Simulation summary

crystal, symmetry, theory, result
Li4Co3AlO8, R-3m, PBE+U, unit cell volume (hexagonal axes) 393.1 Å³; number of atoms in the cell 48; volume per atom 8.190 Å³
monoclinic Y2ZnSi, "C2/m, no. 12", HSE06 hybrid DFT, unit cell volume 175.5 Å³; number of atoms in the cell 8; volume per atom 21.94 Å³